Computed values

At the DFT (r2SCAN) level, Ba5Ni2 (space group C2/c) shows a mean Ba Bader volume of 41.3 Å³ and a mean Ni Bader volume of 40.5 Å³. According to DFT (r2SCAN), hexagonal Sc₂AsS (space group P6₃/mmc) has an imaginary part of the interband dielectric function at 0.5 eV of 7.7, an imaginary part of the interband dielectric function at 0.75 eV of 17, an imaginary part of the interband dielectric function at 1 eV of 13, an imaginary part of the interband dielectric function at 1.25 eV of 7.3, an imaginary part of the interband dielectric function at 1.5 eV of 6.1 and an imaginary part of the interband dielectric function at 2 eV of 6.1. At the hybrid DFT (HSE06) level, the (010) facet of orthorhombic sodium trithiophosphate (space group Cmc2₁) (top layer Na₂S, then NaS₂, from the bulk band edges) shows a CBM depth below vacuum of 1.8 eV. At the hybrid DFT (HSE06) level, the (010) facet of monoclinic SrSnS₂ (space group Cm) (film thickness 8.8 Å) shows a VBM depth below vacuum of 3.8 eV. According to r2SCAN-L, rock salt calcium selenide has a volume per atom of 26 Å^3/atom. At the r2SCAN with HSE06 band edges level, interstitial Cu (Cuᵢ) in β-copper(I) thiocyanate (space group P6₃mc) shows a number of unpaired electrons in the +1 charge state of 0.00, a number of unpaired electrons in the -1 charge state of 0.00, a number of unpaired electrons in the -2 charge state of 1 and a number of unpaired electrons in the -3 charge state of 0.00. At the DFT (r2SCAN) level, Ca3Cd on amorphous Al2O3 (remark: a learned potential made the glass; this method failed a lab check: effective work function on HfO₂) shows an eWF of 3.173 eV. According to DFT (r2SCAN), the (211) surface of Co2RuGa (space group Fm-3m) has a surface formation energy of 2.3 J m⁻². At the LC-ωPBE level, orthorhombic Ag₂HgSiS₄ (space group Pmn2₁) shows a theoretical energy gap of 6.8 eV. According to DFT (r2SCAN), orthorhombic CaLaNi₂Pt₆B₂ (space group Cmmm) has a N(EF) with SOC of 0.48 per eV per atom and a spin-orbit-corrected cohesive energy E_coh of 5.58 eV per atom. According to r2SCAN+rVV10, rhombohedral MgHf₄Te₈ (space group R3̄m) has a zz component of the Mg electric-field-gradient tensor in its principal axis system of 0.23 ×10²¹ V/m², a ηQ(Mg) of 0.00, a magnitude of e²qQ/h at the Mg site of 1.13 MHz and a highest-frequency Mg NQR line of 0.338 MHz. At the DFT (r2SCAN) level, tetragonal Nb₃Ru₄Zn (space group I4/mmm) (remark: metallic, and in good metals electrons carry most of the heat) shows a Pugh's ratio B/G of 2.53, a speed of longitudinal sound waves of 6.03 km/s, a shear sound velocity of 3.07 km/s, a mean acoustic wave velocity of 3.44 km/s, a θD of 414 K and a minimum lattice thermal conductivity of 1.1 W/(m K). At the DFT (r2SCAN) level, cubic Mg₅Pt₁₀Si₁₆ (space group F4̄3m) shows a √⟨u²⟩ per Cartesian component for Mg at 298 K of 0.099 Å, a √⟨u²⟩ per Cartesian component for Pt at 298 K of 0.071 Å and a √⟨u²⟩ per Cartesian component for Si at 298 K of 0.074 Å. According to DFT (r2SCAN), Nb14AlSn (space group P4/mmm) has a nearest-neighbour spacing d(Nb–Nb) of 2.80 Å, a minimum Nb–Al interatomic distance of 2.88 Å and a minimum Nb–Sn interatomic distance of 2.93 Å. According to DFT (r2SCAN), luzonite-type InGa₃N₄ has a zz component of the In electric-field-gradient tensor in its principal axis system of 0.00 ×10²¹ V/m², a zz component of the Ga electric-field-gradient tensor in its principal axis system of -3.10 ×10²¹ V/m², a ηQ(Ga) of 0.00, a magnitude of e²qQ/h at the Ga site of 12.8 MHz, a highest-frequency Ga NQR line of 6.42 MHz and a zz component of the N electric-field-gradient tensor in its principal axis system of -1.27 ×10²¹ V/m². At the DFT (r2SCAN) level, tetragonal Pt₅InTe (space group P4/mmm) shows an imaginary part of the interband dielectric function at 0.5 eV of 36, an imaginary part of the interband dielectric function at 0.75 eV of 37, an imaginary part of the interband dielectric function at 1 eV of 34, an imaginary part of the interband dielectric function at 1.25 eV of 41, an imaginary part of the interband dielectric function at 1.5 eV of 39 and an imaginary part of the interband dielectric function at 2 eV of 30.